tetragonal Ru2MnNb in #123 was studied in DFT-r2SCAN, where its shear modulus of elasticity equals 112 GPa, its Young's modulus equals 289 GPa, its Poisson ratio equals 0.29, its ρ_calc equals 9.88 g/cm3, its bulk modulus B equals 228 GPa and its universal anisotropy factor A_U equals 0.16.
Within DFT-r2SCAN, rhombohedral In3Sc4 in #148 is found to have a shear modulus of elasticity of 31.3 GPa, a Young's modulus of 81.8 GPa, a Poisson ratio of 0.31, a ρ_calc of 5.48 g/cm3, a bulk modulus B of 70.8 GPa and a universal anisotropy factor A_U of 3.0.
hexagonal RhHo2Si3 in #194 was studied in DFT-r2SCAN, where its shear modulus of elasticity equals 78.4 GPa, its Young's modulus equals 192 GPa, its Poisson ratio equals 0.22, its ρ_calc equals 7.67 g/cm3, its bulk modulus B equals 110 GPa and its universal anisotropy factor A_U equals 0.31.
Within DFT-r2SCAN, monoclinic Mo2Zr2C3 in #12 is found to have a shear modulus of elasticity of 115 GPa, a Young's modulus of 294 GPa, a Poisson ratio of 0.27, a ρ_calc of 7.40 g/cm3, a bulk modulus B of 212 GPa and a universal anisotropy factor A_U of 1.0.
LaNi2Au in Pmma was studied in DFT-r2SCAN, where its shear modulus of elasticity equals 27.0 GPa, its Young's modulus equals 74.5 GPa, its Poisson ratio equals 0.38, its ρ_calc equals 10.6 g/cm3, its bulk modulus B equals 101 GPa and its universal anisotropy factor A_U equals 7.4.
Within DFT-r2SCAN, cubic Rh5PtTe8 in #216 is found to have a shear modulus of elasticity of 22.7 GPa, a Young's modulus of 63.3 GPa, a Poisson ratio of 0.40, a ρ_calc of 8.61 g/cm3, a bulk modulus B of 103 GPa and a universal anisotropy factor A_U of 0.68.
Within DFT-r2SCAN, hexagonal TlSc2C in #194 is found to have a shear modulus of elasticity of 55 GPa and a Young's modulus of 137 GPa.
Within DFT-r2SCAN, Hf5Sn2C3 in R-3m is found to have a shear modulus of elasticity of 112 GPa, a Young's modulus of 273 GPa, a Poisson ratio of 0.22, a ρ_calc of 11.8 g/cm3, a bulk modulus B of 162 GPa and a universal anisotropy factor A_U of 0.00.